With r2SCAN+rVV10, we obtain for AsBaPZn (space group P4/nmm) a width of the spectral range with hyperbolic behavior of 1.43 eV, a chroma of 8, a L* of 56, an a* value of 3, a CIE b* of -7 and a lowest of the three principal plasma energies of 0.10 eV.